Simulation summary

| Compound | Symmetry | Functional | Remark | Result |
|---|---|---|---|---|
| Sr2CaMoO6 | Fm-3m | DFT-r2SCAN | has imaginary modes | largest imaginary phonon frequency -184 cm-1; highest phonon frequency ω_max 858 cm-1 |
| Bi2TiO5 | Pnma | DFT-r2SCAN | has imaginary modes | largest imaginary phonon frequency -99 cm-1; highest phonon frequency ω_max 844 cm-1; frequency of the highest longitudinal optical (LO) mode at the Γ point 844 cm-1 |